Nb2MoB6 (R-3m) by r2SCAN → density of states N(E) averaged over approximately EF ± 0.4 eV 0.384 states/eV per atom, excess enthalpy over a mechanical mixture of P6/mmm NbB2 and P6/mmm MoB2 2.669 meV atom⁻¹
CsCl-type TlY by PBEsol → elastic stiffness constant C44 36.40 GPa, Voigt-Reuss-Hill Poisson ratio ν_VRH 0.355
SnHfO4 (#65), +3% (001) biaxial strain by HSE06 → calculated bandgap energy 3.57 eV
GaNaSeS (#9) by the Wannier-Mott model (on r²SCAN's masses and permittivity) (remark: by the Wannier-Mott model) → calculated exciton binding energy included in the optical gap 0.11 eV
S3O4Cl4 (P1) by rev-vdW-DF2 → energy above the lowest-energy combination of other phases 97 meV atom⁻¹
ScAlC (Cmcm) by r²SCAN+rVV10 → ΔEf -0.62 eV atom⁻¹
calcium phosphide (Ca3P2) (#164) by r2SCAN → calculated density 2.28 g/cm³, energy above the lowest-energy combination of other phases 16 meV atom⁻¹, cohesion energy 3.92 eV atom⁻¹; vs observed: Ca3P2 (trigonal, R3m): density = 2.51 g/cm³
Si, doped with 10^20.16 cm⁻³ B, grown at 900 °C by VASP (PBEsol with hybrid band edges) → log10 of the hole concentration in cm⁻³ 20.16, log₁₀ of the concentration of compensating charges in cm⁻³ 13.45, log10 of the solubility limit in cm⁻³ 19.36, supersaturation in energy terms 0.387 eV
K4H2S (#166) by r²SCAN+rVV10 → ΔEf -0.63 eV atom⁻¹
B19 MoIr (Pmma) by PBE → density of states N(E) averaged over approximately EF ± 0.2 eV 0.699 states/eV per atom, average vF 5.557 10⁵ m/s
MgCu2 (Fd-3m) by LDA → density of states N(E) averaged over approximately EF ± 0.2 eV 0.400 states/eV per atom
silicon dioxide (SiO2) (#12) by r²SCAN+rVV10 → calculated density 2.69 g/cm³, energy above the lowest-energy combination of other phases 28 meV atom⁻¹, cohesion energy 6.53 eV atom⁻¹; vs observed: SiO2 (phase not stated): density = 2.65 g/cm³ (crystalline); SiO2 (quartz, P3121): cohesive energy = 1851 kJ/mol (0 K)
Rh2BaC (#123) by isotropic Eliashberg theory in PBEsol → isotropic Eliashberg Tc 0.5 K
Li3Y3FeSb2 (P-62m) by PBE → magnetic moment per atom 0.00 μB/atom
Tl2HgLa3Li3 (#189) by r2SCAN → magnetic moment per atom 0.18 μB/atom
Li4Cl3F (Pm-3m) by LAK → mean atomic volume 14.8 Å^3/atom
Cu2HgSiS4 (I-4) by QSGW with the vertex → vertex-corrected QSGW band gap 2.07 eV, minimum vertical gap Eg,dir at the vertex-corrected QSGW level 2.07 eV
lead tetrafluoride (PbF4) (#22) by PBE → magnetic moment per atom 0.00 μB/atom
ZnLiBO3 (#20) by r2SCAN → ΔEf -2.20 eV atom⁻¹
α-MgH2 (P42/mnm), +4.5% shear strain between [001] and [100] by PBEsol → longitudinal sound velocity vl (polycrystalline) 8.067 km/s, isotropic aggregate VS 4.713 km/s, Debye temperature from elastic wave velocities 721.8 K
beryllium titanate (BeTiO3) (#26) by r2SCAN → calculated density 3.07 g/cm³, energy above the lowest-energy combination of other phases 100 meV atom⁻¹, cohesion energy 6.49 eV atom⁻¹
cristobalite-like germanium diselenide (#122) by PBEsol → Debye temperature from elastic wave velocities 169.2 K
Au2CuKS2 (#13) by r2SCAN → magnetic moment per atom 0.00 μB/atom
WC-type tantalum monocarbide (#187) by LDA → calculated bandgap energy 0.00 eV
half-Heusler lithium zinc arsenide (#216), under 8 GPa by PBEsol → min. optical phonon freq. at Γ (imag. as negative) 217.4 cm^-1, average κL at room temperature 13.60 W m⁻¹ K⁻¹, average lattice thermal conductivity of the isotopically pure crystal at room temperature 13.97 W m⁻¹ K⁻¹
Na4Cd3ZnF12 (R3) by r²SCAN, an upper bound → potential well depth ΔE of the polar state 11.0 meV atom⁻¹
Cd3Mg4O7 (Imm2) by PBEsol → electron effective mass 0.24 m₀
ZrLu2B6 (#166) by PBEsol → incompressibility 208 GPa
MgSr2H6 (#164) by rev-vdW-DF2 → calculated density 3.18 g/cm³
AuZn2CsSe3 (#17) by r2SCAN → calculated bandgap energy 2.55 eV
KI2O5F (#7) by r²SCAN+rVV10 → energy above the lowest-energy combination of other phases 26 meV atom⁻¹
lead(II) sulfate (PbSO4) (#121) by r²SCANh → ΔEf -1.58 eV atom⁻¹; vs observed: PbSO4 (anglesite, Pnma): formation enthalpy = -919.94 kJ/mol, or -1.5891 eV/atom (298 K)